{"formula": "Au2TiAl", "sg": "Fm-3m, No. 225", "xc": "DFT (r2SCAN)", "bulk modulus [GPa]": 156}
{"formula": "Na3OsO4", "sg": "P2/c, No. 13", "xc": "DFT (r2SCAN)", "electron effective mass [m_e]": 15.00}
{"formula": "CsCa8Ga9Ta2Si6TeO42", "sg": "P1, No. 1", "xc": "r2SCANh", "volume [Å³/atom]": 13}
{"formula": "Al4CO4", "sg": "Cmc21", "case": "Mn substituting for Al (site 3 of 3), 1 in 24", "xc": "hybrid DFT (HSE06)", "calculated widest gap near the Fermi level [eV]": 2.401, "calculated gap between filled and empty levels [eV]": 2.401, "net spin moment of the cell [μB]": 4, "largest spin moment on one atom [μB]": 3.637}